| Compound | Symmetry | Case | Functional | Remark | Result | experimental value |
|---|---|---|---|---|---|---|
| RhGaSb | F-43m | - | r²SCAN | - | states at the Fermi level per eV per atom of its element (Rh 4d) 0.33; states at the Fermi level per eV per atom of its element (Ga 4s) 0.042; states at the Fermi level per eV per atom of its element (Ga 4p) 0.27; states at the Fermi level per eV per atom of its element (Sb 5s) 0.038; states at the Fermi level per eV per atom of its element (Sb 5p) 0.38 | - |
| cadmium metavanadate (CdV2O6) | C2/m | - | r²SCAN | - | rms displacement along one axis at 0 K (Cd) 0.040 Å; rms displacement along one axis at 0 K (V) 0.039 Å; rms displacement along one axis at 0 K (O) 0.064 Å | - |
| AgSbTe | C2/m | 121Sb Mössbauer parameters | r2SCAN+rVV10 | - | isomer shift against InSb (Sb) -3.17 mm/s; quadrupole coupling (Sb) 13.23 mm/s; field gradient Vzz (Sb) -30.2 ×10²¹ V/m²; field gradient's asymmetry (Sb) 0.03 | - |
| CrMnZn | Imm2 | - | r²SCAN | - | colour CIELAB (L*) 74; colour CIELAB (a*) 2; colour CIELAB (b*) -5; colour CIELAB (C*) 6 | - |
| RbPuSeS | R3m | - | r2SCAN+rVV10 | - | site moments (Pu) 4.77 μB; site moments (Se) -0.07 μB; site moments (S) -0.06 μB | - |
| KYbPS4 | Pnma | - | r2SCAN+rVV10 | - | energy above hull 11 meV/atom; cohesive energy 4.03 eV/atom; density 3.67 g/cm³; formation energy with spin-orbit coupling -1.301 eV/atom | - |
| cesium dichloroiodide (CsICl2) | R-3m | - | r2SCAN+rVV10 | - | electron mass (in the ab plane) 4.5 m_e; electron mass (along c) 0.50 m_e | - |
| Ba2Pd3PtIn4 | P-4m2 | - | r²SCAN | - | electrons per atom (filled shells, In 5s) 1.4; band centre from the Fermi level (filled shells, In 5s) -5.51 eV; electrons per atom (filled shells, In 5p) 2.1; band centre from the Fermi level (filled shells, In 5p) -2.52 eV | - |
| B1 barium oxide | - | - | DD-PBE0 | - | theoretical smallest direct gap 3.941 eV | smallest direct gap = 3.98 eV (NaCl type, single crystal, 2 K, direct gap at X point) |
| BaDy2PdO5 | P4/mbm | Dy-site vacancy | r2SCAN with HSE06 band edges | further charges may be stable | emission width at 300 K (electron capture at charge -2) 0.56 eV | - |
| GaTeSiAs | P3m1 | 2D form, thickness of 4 layers | HSE06+D3 | - | cleavage energy 0.23 J/m2 | - |
| K2Dy4Cu4Se9 | C2/m | - | r²SCAN | - | mean Bader basin volume (K) 20.6 Å³; mean Bader basin volume (Dy) 16.2 Å³; mean Bader basin volume (Cu) 14.6 Å³; mean Bader basin volume (Se) 31.9 Å³ | - |
| ZrMo2Se4Te2 | - | neutral Mo-site vacancy (next to 5 Se and 1 Te) in a sheet, 27 atoms/cell | HSE06 | - | density of states within about 0.4 eV of the Fermi level 0.326 states/eV per atom | - |
| Cs2CdNiF6 | Fm-3m | - | r2SCAN+U | - | mean Bader charge (Cs) 0.92 e; mean Bader charge (Cd) 1.50 e; mean Bader charge (Ni) 1.50 e; mean Bader charge (F) -0.80 e | - |
| Sr2Ni4Ga3 | Cmce | - | r²SCAN | - | field gradient Vzz (Sr) 2.45 ×10²¹ V/m²; field gradient's asymmetry (Sr) 0.14; quadrupole coupling size (Sr) 18.1 MHz; highest NQR line (Sr) 3.01 MHz | - |
| amorphous La49Al23Zr16Sc12 oxide | - | - | r2SCAN+rVV10 | a learned potential made the glass; this method failed its lab check; its conductivities tend to be low | Allen-Feldman thermal conductivity (100 K) 0.407 W/(m K); Allen-Feldman thermal conductivity (150 K) 0.565 W/(m K); Allen-Feldman thermal conductivity (200 K) 0.676 W/(m K); Allen-Feldman thermal conductivity (250 K) 0.752 W/(m K); Allen-Feldman thermal conductivity (400 K) 0.868 W/(m K); Allen-Feldman thermal conductivity (500 K) 0.902 W/(m K) | - |